First-principles data

We ran DFT-PBE on SnSiGe$_2$ (P$\bar{4}$m2, tetragonal) and found that its cell volume V is 103.2 Å³ and its number of formula units Z is 1.
We ran DFT-r2SCAN on FePt$_5$ (P4/mmm, tetragonal) and found that its cell volume V (Z = 1) is 89.31 Å³.
We ran DFT-r2SCAN on RbGeI$_3$ (Pm$\bar{3}$m, cubic) and found that its cell volume V (Z = 1) is 206.1 Å³.
We ran RPBE on perovskite KZnF3 (Pm-3m) and found that its cell volume V is 73.73 Å³, its number of formula units Z is 1 and its volume per atom is 14.75 Å³.
When K$_3$GdF$_6$ (P2$_1$/c, monoclinic) is calculated with optB86b-vdW, the cell volume V is 377.4 Å³ and the number of atoms in the cell is 20.
When K$_5$AuP$_2$ (P6$_3$/mmc, hexagonal) is calculated with r2SCAN+rVV10, the cell volume V (Z = 2) is 505.8 Å³.
We ran DFT-PBEsol on 2H-SiC (P6$_3$mc, hexagonal) and found that its cell volume V (Z = 2) is 41.34 Å³.
We ran DFT-r2SCAN on La$_3$Si$_3$Sb (C2/m, monoclinic) and found that its cell volume V (Z = 4) is 771.7 Å³.
We ran DFT-r2SCAN on Ni$_7$Li$_4$Cu (Pm, monoclinic) and found that its cell volume V is 133.3 Å³ and its number of formula units Z is 1.
When CdIn$_2$SiAs$_3$P (Cm, monoclinic) is calculated with PET-OMAD-S (machine-learned potential), the cell volume V (16 atoms) is 403.2 Å³.
We ran DFT-PBEsol on Ti$_4$AuAsO$_2$ (P$\bar{6}$m2, hexagonal) and found that its cell volume V (8 atoms) is 103.5 Å³ and its volume per atom is 12.94 Å³.
We ran r2SCAN+U on La$_2$NiCrO$_6$ (P$\bar{1}$, triclinic) and found that its cell volume V is 117.3 Å³ and its number of atoms in the cell is 10.
When In$_2$Pb$_7$ (P$\bar{3}$1m, trigonal) is calculated with DFT-r2SCAN, the cell volume V (Z = 1) is 272.4 Å³.
When Cs$_3$La$_3$Te$_5$S (Cm, monoclinic) is calculated with DFT-PBEsol, the cell volume V (Z = 2) is 963.2 Å³.
When CoNi$_3$GeSi (P3m1, trigonal) is calculated with DFT-PBEsol, the cell volume V (Z = 1) is 65.54 Å³.
When Pb3Zn3SeTe5 (P2/m) is calculated with DFT (LDA), the cell volume V (12 atoms) is 320.6 Å³.
When Fe2VS4 (Pc) is calculated with r2SCAN+rVV10, the cell volume V is 230.7 Å³ and the number of formula units Z is 2.
When Y4AuSe2S (P2/m) is calculated with DFT-r2SCAN, the cell volume V (Z = 1) is 192.0 Å³.
When Na3Bi (Fm-3m) is calculated with DFT (LDA), the cell volume V (16 atoms) is 414.5 Å³ and the volume per atom is 25.91 Å³.
When rock salt LiI is calculated with r2SCAN0, the cell volume V (Z = 4) is 216.7 Å³ and the volume per atom is 27.09 Å³.
We ran DFT (LDA) on Rb$_2$ZrBr$_6$ (Fm$\bar{3}$m, cubic) and found that its cell volume V (36 atoms) is 1061 Å³.
We ran DFT-r2SCAN on BaAlBO$_4$ (P2$_1$/c, monoclinic) and found that its cell volume V (Z = 8) is 821.0 Å³.
When CsLu$_3$Cu$_2$Te$_6$ (C2/m, monoclinic) is calculated with r2SCAN+rVV10, the cell volume V is 739.7 Å³ and the number of atoms in the cell is 24.
We ran PET-OMAD-S (machine-learned potential) on LaSc$_3$N$_4$ (P4/mmm, tetragonal) and found that its cell volume V is 105.3 Å³, its number of formula units Z is 1 and its volume per atom is 13.17 Å³.
We ran HSE06+D3 on InS (P-1) (remark: doubtful: it relaxed to a cell whose proportions differ from the given one's by over 8%) and found that its cell volume V is 100.3 Å³, its number of formula units Z is 2 and its volume per atom is 25.07 Å³.
When Ba$_2$GeSb$_4$S$_{10}$ (P4$_2$/mbc, tetragonal) is calculated with r2SCAN+rVV10, the cell volume V is 1761 Å³, the number of atoms in the cell is 68 and the volume per atom is 25.90 Å³.
We ran PET-OMATPES (a learned potential that was trained on r2SCAN), at its own relaxed structure and not DFT's on Cr$_3$B$_4$ (Immm, orthorhombic) and found that its cell volume V is 110.2 Å³ and its number of atoms in the cell is 14.
When HBr phase III (Cmc2$_1$, orthorhombic) is calculated with optB86b-vdW, the cell volume V is 173.0 Å³ and the number of formula units Z is 4.
We ran r2SCAN+rVV10 on MgInAlS$_4$ (P3m1, trigonal) and found that its cell volume V is 154.3 Å³, its number of atoms in the cell is 7 and its volume per atom is 22.04 Å³.
We ran DFT-PBEsol on CuPt-ordered InGaP2 (R3m) and found that its cell volume V (hexagonal axes) is 272.1 Å³ and its number of atoms in the cell is 12.
When ScTi2N2 (Immm) is calculated with DFT-r2SCAN, the cell volume V (Z = 2) is 123.3 Å³.
We ran DFT-r2SCAN on Mn5Pd15B (P4/mmm) and found that its cell volume V (21 atoms) is 309.1 Å³ and its volume per atom is 14.72 Å³.